DFT results

Compound	Space group	Method	Computed energy band gap [eV]
silver tantalate (AgTaO3)	#167	HSE06	3.39